First-principles data

## ScInGe2O7 (C2/m), random alloy
HSE results
computed band gap with spin-orbit coupling: 4.73 eV
computed gap bowing: 1.55 eV

## LN-type zinc tin trioxide, uniaxial strain ∥ [0001]: +0.75%
SevenNet-l3i5 (machine-learned potential) results
energy relative to the unstrained cell: 0.356 meV/atom
uniaxial stress, positive in tension: 1.298 GPa